Au1 W1 in Cmme, No. 67 was studied in r2SCAN+SOC, where its cell volume (Z = 4) equals 132.5 Å³ and its volume per atom equals 16.56 Å³.

Within AM05, Tl3VS4 in I-43m is found to have a cell volume of 426.2 Å³ and a number of atoms in the cell of 16.

Within OFR2, Ag4 O4 Pb1 Sr1 in C2, No. 5 is found to have a cell volume (Z = 2) of 350.1 Å³.

Within rev-vdW-DF2, Ge4 S1 Se3 in Pm, No. 6 is found to have a cell volume of 182.6 Å³ and a number of formula units Z of 1.

Within r2SCAN+rVV10, Br6 I2 Pb3 Sr1 in C2/m, No. 12 is found to have a cell volume of 925.4 Å³ and a number of atoms in the cell of 24.

P3 Sc1 Zr2 in Pnma, No. 62 was studied in r2SCAN, where its cell volume (24 atoms) equals 445.2 Å³ and its volume per atom equals 18.55 Å³.

chalcopyrite ZnSnAs$_2$ was studied in PBE, where its cell volume (16 atoms) equals 419.7 Å³.

Within PBEsol, Co2 Cu1 Sn4 in C2/m, No. 12 is found to have a cell volume of 253.0 Å³, a number of formula units Z of 2 and a volume per atom of 18.07 Å³.